First-principles data

## MnNi4Ga3 (R-3m, rhombohedral)
DFT-r2SCAN results
theoretical band gap: 0.00 eV

## Na2CdTe2 (Ibam, orthorhombic)
r²SCAN+rVV10 results
nearest-neighbour bond length d(Cd–Te): 2.86 Å
nearest-neighbour bond length d(Na–Te): 3.10 Å

## PbZnTe2 (C2/m)
DFT-r2SCAN results
formation energy: -0.37 eV/atom

## C26H32N2NiO2S4 (P-1)
r²SCAN+rVV10 results
mean Bader basin volume V_Bader of N: 11.7 Å3
mean Bader basin volume V_Bader of H: 6.7 Å3
mean Bader basin volume V_Bader of Ni: 13.0 Å3
mean Bader basin volume V_Bader of C: 9.5 Å3
mean Bader basin volume V_Bader of O: 14.9 Å3
mean Bader basin volume V_Bader of S: 27.0 Å3

## CaMg2CdO4 (Cmmm, orthorhombic), biaxially strained by -1.5% in the (001) plane
DD-RSH-CAM results
theoretical direct gap Eg,dir: 6.087 eV

## Na4GaI5(100) slab (C2/m, monoclinic), film 13.1 angstroms in thickness
N12 results
surface ionisation energy: 4.84 eV

## ordered YAgGe0.5Si0.5 (P-6m2, hexagonal)
DFT-r2SCAN results
spectral extent of optical hyperbolicity: 0.16 eV
mean imaginary part of the interband dielectric function from 800 to 2500 nm: 25

## Na2MgMnCl6 (R3, rhombohedral)
r²SCAN+U results
total magnetic moment per atom: 0.00 μB per atom

## CsLiMgH4 (I4/mmm, tetragonal)
DFT-r2SCAN results
total magnetic moment per atom: 0.00 μB per atom

## Bi3Sb3Se2Te7 (P3m1, trigonal), As-on-Te substitution (site 3 of 7), substituted fraction x = 1/21
HSE06+D3(BJ) results
theoretical ε(lowest unoccupied) − ε(highest occupied): 0.000 eV

## CaMo3O(PO4)3 (P2_1/m, monoclinic)
DFT-HSE06 results
theoretical minimum direct band gap: 2.16 eV

## Pd4Ag3Al (I4/mmm, tetragonal)
DFT-r2SCAN results
lightness (L*): 82
a* coordinate in CIELAB color space: 0.00
yellowness (b*): 4
colour coordinate C* (CIELAB): 4